Computed values

According to r²SCAN, LaMgGa3 (space group Cmcm) (remark: metallic, and in good metals electrons carry most of the heat) has a ratio of bulk modulus to shear modulus of 1.68, a longitudinal sound velocity of 4.57 km s⁻¹, a transverse acoustic velocity of 2.64 km s⁻¹, a mean sound velocity v<sub>m</sub> of 2.93 km s⁻¹, a Θ<sub>D</sub> of 308 K and a minimum phonon thermal conductivity of 0.69 W/(m·K).